DFT-r2SCAN run on La5Ni6Al11 in No. 65 finished: plasma frequency = 2.25 eV, rms Fermi velocity = 3.13 ×10⁵ m/s, resistivity times mean free path = 33.4 ×10⁻¹⁶ Ω m², lowest plasma frequency = 1.43 eV, highest plasma frequency = 3.06 eV, resistivity times mean free path along best axis = 21.1 ×10⁻¹⁶ Ω m²
DFT-r2SCAN run on VRh4Pt in Cmmm finished: plasma frequency = 5.32 eV, rms Fermi velocity = 4.73 ×10⁵ m/s, resistivity times mean free path = 8.72 ×10⁻¹⁶ Ω m², lowest plasma frequency = 4.35 eV, highest plasma frequency = 6.18 eV, resistivity times mean free path along best axis = 6.49 ×10⁻¹⁶ Ω m²
r²SCAN+U run on Sr2BiNiO6 in No. 14 finished: plasma frequency = 0.33 eV, rms Fermi velocity = 1.60 ×10⁵ m/s, resistivity times mean free path = 765 ×10⁻¹⁶ Ω m², lowest plasma frequency = 0.23 eV, highest plasma frequency = 0.48 eV, resistivity times mean free path along best axis = 404 ×10⁻¹⁶ Ω m²
DFT-r2SCAN run on La2VPt3Ge4 in P-4m2 finished: plasma frequency = 2.04 eV, rms Fermi velocity = 3.60 ×10⁵ m/s, resistivity times mean free path = 48.7 ×10⁻¹⁶ Ω m², lowest plasma frequency = 0.93 eV, highest plasma frequency = 2.40 eV, resistivity times mean free path along best axis = 35.8 ×10⁻¹⁶ Ω m²